{"compound": "Mg3RhIn3", "space_group": "P63/mmc", "method": "r²SCAN", "energy above the ground-state hull [meV atom⁻¹]": 42, "cohesive energy [eV/atom]": 2.81, "N(EF) [per eV per atom]": 0.37, "bare Sommerfeld coefficient [mJ/(mol K²)]": 6.02, "density [g/cm^3]": 5.95}
{"compound": "Y2Co3Ru", "space_group": "P63/mmc", "method": "r²SCAN", "energy above the ground-state hull [meV atom⁻¹]": 47, "cohesive energy [eV/atom]": 4.94, "N(EF) [per eV per atom]": 0.60, "bare Sommerfeld coefficient [mJ/(mol K²)]": 8.52, "density [g/cm^3]": 7.85}
{"compound": "Co21Sn2B6", "space_group": "Fm-3m", "method": "r²SCAN", "energy above the ground-state hull [meV atom⁻¹]": 39, "cohesive energy [eV/atom]": 5.01, "N(EF) [per eV per atom]": 0.93, "bare Sommerfeld coefficient [mJ/(mol K²)]": 63.8, "density [g/cm^3]": 8.80, "ΔEf with SOC [eV/atom]": -0.079}
{"compound": "Mo2RhIr5", "space_group": "Amm2", "method": "r²SCAN", "energy above the ground-state hull [meV atom⁻¹]": 0.0, "cohesive energy [eV/atom]": 6.89, "N(EF) [per eV per atom]": 0.58, "bare Sommerfeld coefficient [mJ/(mol K²)]": 10.96, "density [g/cm^3]": 18.21, "ΔEf with SOC [eV/atom]": -0.345}
{"compound": "Ca2SnN", "space_group": "Cmcm", "method": "r²SCAN", "energy above the ground-state hull [meV atom⁻¹]": 13, "cohesive energy [eV/atom]": 3.92, "N(EF) [per eV per atom]": 0.16, "bare Sommerfeld coefficient [mJ/(mol K²)]": 1.52, "density [g/cm^3]": 4.08, "ΔEf with SOC [eV/atom]": -0.871}
{"compound": "LiTcBr6", "space_group": "C2/m", "method": "r2SCAN+rVV10", "energy above the ground-state hull [meV atom⁻¹]": 87, "cohesive energy [eV/atom]": 2.86, "N(EF) [per eV per atom]": 0.52, "bare Sommerfeld coefficient [mJ/(mol K²)]": 9.76, "density [g/cm^3]": 4.55}
{"compound": "Rh2VIn", "space_group": "P4/mmm", "method": "r²SCAN", "energy above the ground-state hull [meV atom⁻¹]": 20, "cohesive energy [eV/atom]": 4.95, "N(EF) [per eV per atom]": 0.50, "bare Sommerfeld coefficient [mJ/(mol K²)]": 4.68, "density [g/cm^3]": 10.25}
{"compound": "CrFe3", "space_group": "Cmmm", "method": "r²SCAN", "energy above the ground-state hull [meV atom⁻¹]": 120, "cohesive energy [eV/atom]": 4.25, "N(EF) [per eV per atom]": 0.61, "bare Sommerfeld coefficient [mJ/(mol K²)]": 5.72, "density [g/cm^3]": 7.92}
{"compound": "Zr3TiO", "space_group": "Pm-3m", "method": "r²SCAN", "energy above the ground-state hull [meV atom⁻¹]": 77, "cohesive energy [eV/atom]": 6.08, "N(EF) [per eV per atom]": 0.80, "bare Sommerfeld coefficient [mJ/(mol K²)]": 9.40, "density [g/cm^3]": 6.25}
{"compound": "Sc4HfIr5", "space_group": "P4/mmm", "method": "r²SCAN", "energy above the ground-state hull [meV atom⁻¹]": 14, "cohesive energy [eV/atom]": 6.90, "N(EF) [per eV per atom]": 0.27, "bare Sommerfeld coefficient [mJ/(mol K²)]": 6.4, "density [g/cm^3]": 13.05, "ΔEf with SOC [eV/atom]": -1.079}
{"compound": "Cu2PtSi", "space_group": "Imm2", "method": "r²SCAN", "energy above the ground-state hull [meV atom⁻¹]": 81, "cohesive energy [eV/atom]": 4.80, "N(EF) [per eV per atom]": 0.38, "bare Sommerfeld coefficient [mJ/(mol K²)]": 3.56, "density [g/cm^3]": 11.52, "ΔEf with SOC [eV/atom]": -0.255}
{"compound": "Ca2Ni3Cu4", "space_group": "Fmmm", "method": "r²SCAN", "energy above the ground-state hull [meV atom⁻¹]": 44, "cohesive energy [eV/atom]": 3.82, "N(EF) [per eV per atom]": 0.45, "bare Sommerfeld coefficient [mJ/(mol K²)]": 9.54, "density [g/cm^3]": 6.44}
{"compound": "La8CoNi2Rh", "space_group": "P2/m", "method": "r²SCAN", "energy above the ground-state hull [meV atom⁻¹]": 70, "cohesive energy [eV/atom]": 4.45, "N(EF) [per eV per atom]": 0.78, "bare Sommerfeld coefficient [mJ/(mol K²)]": 22.1, "density [g/cm^3]": 6.25}
{"compound": "Sr3Pt2Al9", "space_group": "Immm", "method": "r²SCAN", "energy above the ground-state hull [meV atom⁻¹]": 122, "cohesive energy [eV/atom]": 4.04, "N(EF) [per eV per atom]": 0.39, "bare Sommerfeld coefficient [mJ/(mol K²)]": 13.0, "density [g/cm^3]": 5.03, "ΔEf with SOC [eV/atom]": -0.525}
{"compound": "Pd3Au2In3", "space_group": "P63/mcm", "method": "r²SCAN", "energy above the ground-state hull [meV atom⁻¹]": 86, "cohesive energy [eV/atom]": 3.66, "N(EF) [per eV per atom]": 0.41, "bare Sommerfeld coefficient [mJ/(mol K²)]": 7.68, "density [g/cm^3]": 11.7, "ΔEf with SOC [eV/atom]": -0.368}
{"compound": "MgPt5Te", "space_group": "P4/mmm", "method": "r²SCAN", "energy above the ground-state hull [meV atom⁻¹]": 33, "cohesive energy [eV/atom]": 5.07, "N(EF) [per eV per atom]": 0.18, "bare Sommerfeld coefficient [mJ/(mol K²)]": 2.94, "density [g/cm^3]": 15.68, "ΔEf with SOC [eV/atom]": -0.395}
{"compound": "RhPt4", "space_group": "R-3m", "method": "r²SCAN", "energy above the ground-state hull [meV atom⁻¹]": 10, "cohesive energy [eV/atom]": 5.64, "N(EF) [per eV per atom]": 1.26, "bare Sommerfeld coefficient [mJ/(mol K²)]": 14.85, "density [g/cm^3]": 19.47, "ΔEf with SOC [eV/atom]": -0.006}
{"compound": "Sr4CaSi3", "space_group": "I4/mcm", "method": "r²SCAN", "energy above the ground-state hull [meV atom⁻¹]": 10, "cohesive energy [eV/atom]": 3.41, "N(EF) [per eV per atom]": 0.15, "bare Sommerfeld coefficient [mJ/(mol K²)]": 2.80, "density [g/cm^3]": 3.14}
{"compound": "TaPd12Zn3", "space_group": "P4/mmm", "method": "r²SCAN", "energy above the ground-state hull [meV atom⁻¹]": 49, "cohesive energy [eV/atom]": 4.24, "N(EF) [per eV per atom]": 0.82, "bare Sommerfeld coefficient [mJ/(mol K²)]": 30.9, "density [g/cm^3]": 11.66, "ΔEf with SOC [eV/atom]": -0.388}
{"compound": "MnFeZnGa", "space_group": "I-4m2", "method": "r²SCAN", "energy above the ground-state hull [meV atom⁻¹]": 18, "cohesive energy [eV/atom]": 3.19, "N(EF) [per eV per atom]": 0.36, "bare Sommerfeld coefficient [mJ/(mol K²)]": 3.40, "density [g/cm^3]": 7.82}
{"compound": "LaCu2Sb2O4Te2", "space_group": "I4/mmm", "method": "r2SCAN+rVV10", "energy above the ground-state hull [meV atom⁻¹]": 46, "cohesive energy [eV/atom]": 4.58, "N(EF) [per eV per atom]": 0.18, "bare Sommerfeld coefficient [mJ/(mol K²)]": 4.6, "density [g/cm^3]": 6.91, "ΔEf with SOC [eV/atom]": -1.439}
{"compound": "VRhSb", "space_group": "F-43m", "method": "r²SCAN", "energy above the ground-state hull [meV atom⁻¹]": 3, "cohesive energy [eV/atom]": 4.66, "N(EF) [per eV per atom]": 0.59, "bare Sommerfeld coefficient [mJ/(mol K²)]": 4.17, "density [g/cm^3]": 8.20, "ΔEf with SOC [eV/atom]": -0.440}
{"compound": "YCo6P4", "space_group": "P-6m2", "method": "r²SCAN", "energy above the ground-state hull [meV atom⁻¹]": 33, "cohesive energy [eV/atom]": 4.87, "N(EF) [per eV per atom]": 0.31, "bare Sommerfeld coefficient [mJ/(mol K²)]": 8.1, "density [g/cm^3]": 7.30}
{"compound": "Mg3Al11", "space_group": "Immm", "method": "r²SCAN", "energy above the ground-state hull [meV atom⁻¹]": 80, "cohesive energy [eV/atom]": 3.12, "N(EF) [per eV per atom]": 0.39, "bare Sommerfeld coefficient [mJ/(mol K²)]": 12.9, "density [g/cm^3]": 2.40}